DFT results

spinel MgRh2O4 (space group Fd-3m) / r2SCAN+U+rVV10 / unit cell volume 619.4 Å³ / number of atoms in the cell 56
BaLaZn2Ge2 (space group P-3m1) / PBEsol / volume of the unit cell 146.5 Å³ / number of formula units Z 1
Zr5Cd3 (space group P4/mmm) / r2SCAN / conventional cell volume 176.9 Å³ / number of formula units Z 1 / volume per atom 22.11 Å³
Li2TaVN4 (space group C2/m) / LDA / conventional cell volume 147.4 Å³ / number of formula units Z 2
Ca2Y4AlGaO2 (space group I4/mmm) / LDA / conventional cell volume 398.4 Å³ / number of formula units Z 2
In3Al5N7P (space group P3m1) / PET-OMAD-S (machine-learned potential) / conventional cell volume 208.9 Å³ / number of atoms in the cell 16 / volume per atom 13.05 Å³
B2 MgAu / r2SCAN / volume of the conventional unit cell (2 atoms) 35.00 Å³ / volume per atom 17.50 Å³
YCo2Si4 (space group R-3m) / r2SCAN / unit cell volume (hexagonal axes) 303.0 Å³ / number of atoms in the cell 21
Ba2FeH6 (space group Fm-3m) / r2SCAN / cell volume 483.6 Å³ / number of formula units Z 4 / volume per atom 13.43 Å³
Ba2AuCu (space group P4/mmm) / PBEsol / unit cell volume (4 atoms) 116.8 Å³ / volume per atom 29.21 Å³
La2AsBi (space group R-3m) / r2SCAN / unit cell volume (hexagonal axes, 12 atoms) 397.6 Å³
Ti3Ni2Pt2Bi4 (space group C2) / PBEsol / cell volume V 458.4 Å³ / number of formula units Z 2
Cs2NiF5 (space group P4/mmm) / HISS / conventional cell volume 168.4 Å³ / number of atoms in the cell 8
Mg7Pt2Au2 (space group Imm2) / r2SCAN / volume of the conventional unit cell (Z = 2) 399.7 Å³
TaBr2F2 (space group Immm) / rev-vdW-DF2 / volume of the unit cell 434.2 Å³ / number of formula units Z 4
GeSc2S2Te2 (space group Imm2) / PBEsol / volume of the conventional unit cell 335.8 Å³ / number of formula units Z 2
LiCu3Rh6O12 (space group P-31m) / r2SCAN / cell volume (Z = 1) 254.1 Å³
KScTe4 (space group P4/nbm) / PET-OMat-S (machine-learned potential) / cell volume (12 atoms) 395.0 Å³
RbRuO3 (space group R-3m) / HSE06 / conventional cell volume (hexagonal axes) 460.7 Å³ / number of atoms in the cell 30 / volume per atom 15.36 Å³
Kr (krypton) (space group Im-3m) / PBEsol+D3(BJ) / unit-cell volume 93.61 Å³ / number of atoms in the cell 2 / volume per atom 46.81 Å³
CaMnSi2O6 (space group R-3) / r2SCAN+rVV10 / unit-cell volume (hexagonal axes) 374.3 Å³ / number of formula units Z 3
TaVMn (space group Imma) / r2SCAN / unit cell volume (Z = 4) 170.8 Å³
CdAgCl3 (space group P-31m) / r2SCAN-L / unit-cell volume (Z = 2) 247.0 Å³ / volume per atom 24.70 Å³
Au4InBi (space group R3) / PET-OMat-S (machine-learned potential) / unit cell volume (hexagonal axes, 18 atoms) 383.6 Å³
Na2CuAl2 (space group R-3m) / r2SCAN / volume of the unit cell (hexagonal axes, 15 atoms) 382.0 Å³
Pr2Mn3Sb4S12 (space group P-1) / r2SCAN / unit cell volume (21 atoms) 474.0 Å³
FePt5 (space group P-62m) / MEAM (force field) / unit cell volume (Z = 1) 87.20 Å³
Sr4P3 (space group I-43d) / PET-OMat-S (machine-learned potential) / volume of the conventional unit cell 802.5 Å³ / number of atoms in the cell 28 / volume per atom 28.66 Å³
ordered Ba0.125Sr0.875Sn2 (space group Pm) / PBEsol / cell volume V (24 atoms) 743.8 Å³
ThIrAl (space group P-62m) / r2SCAN / cell volume (9 atoms) 185.8 Å³
niter (potassium nitrate) / r2SCAN+rVV10 / conventional cell volume (Z = 4) 297.8 Å³ / volume per atom 14.89 Å³
La5Ge3 (space group P6_3/mcm) / revPBE+D3 / unit cell volume 464.3 Å³ / number of formula units Z 2